Within HSE06, melt-quenched amorphous GeSbTeS (atomic ratio Ge:Sb:Te:S = 13:21:58.1:7.9) (remark: a learned potential made the glass) is found to have a calculated band gap excluding tail states of 1.340 eV.